Simulation summary

Task: estimate the r²SCAN+U result for Li3Ni2SbO6 (No. 12).
Answer: Curie Weiss temperature 16 K
When it is measured, the Curie-Weiss temperature is 8 K (polycrystal, approximate, Curie-Weiss fit above 100 K, magnetic susceptibility).